Compound	Symmetry	System	Method	Result	experimental value
Sr2YMn3O8	P4/mmm	-	r2SCAN+U	first moment of the normalized phonon density of states 302 cm-1; Debye temp. (from avg. phonon frequency) 579 K; largest phonon band gap 0 cm-1; zero-point vibrational energy (ZPVE) 56.1 meV per atom; specific heat at constant volume at 298 K 0.515 J g⁻¹ K⁻¹	-
GaAl2PSb2	P3m1	ε_biax = +1.2% in the (0001) plane	r²SCAN	lowest Γ-point phonon frequency excluding acoustic modes (imaginary reported as negative) 49.80 cm-1; average κL at 300 K 18.69 W/(m·K); lattice thermal conductivity perpendicular to the c axis at 300 K 18.78 W/(m·K); lattice contribution to the c-axis thermal conductivity at 300 K 18.51 W/(m·K); isotopically pure lattice thermal conductivity κ_pure at 300 K, averaged over x, y and z 19.07 W/(m·K)	-
Na2In2B2P4O16(OH)2	P21/c	-	r²SCAN	convex hull distance ΔE_hull 0.0 meV per atom; cohesive energy per atom 5.23 eV atom⁻¹; calculated density 3.53 g/cm^3	Na2In2B2P4O16(OH)2 (monoclinic): density = 3.513 g/cm³ (calculated from X-ray cell)
Ba2CaFeO6	Fm-3m	-	r2SCAN+U	formation energy from the elements -2.36 eV atom⁻¹	-